Calculated properties

When CuV2Te4 (space group Fd-3m, #227) is calculated with r2SCAN+rVV10, the density of states at the Fermi level with spin-orbit coupling is 0.52 per eV per atom.
We ran r2SCAN+rVV10 on CaBr2·6H2O (space group P321) and found that its mass-specific isochoric heat capacity at 298 K is 0.966 J g⁻¹ K⁻¹.
We ran DFT (PBEsol) on Ba3SrO4 (space group Cmmm, #65) and found that its frequency of the lowest Γ-point optical mode (negative values denote imaginary frequencies) is 55.64 cm⁻¹.
When LaMgGa6 (space group Pmm2, #25) is calculated with r2SCAN meta-GGA, the unscreened Drude plasma frequency ħω_p is 4.94 eV, the lowest bare plasma energy over all polarisations is 4.77 eV, the lowest volume plasmon energy E_p is 13.26 eV, the LSPR quality factor −ε′/ε″ (λ = 633 nm) is 0.63, the solar absorptance at zero transmittance is 25 % and the T_vis of a 10 nm film is 14 %.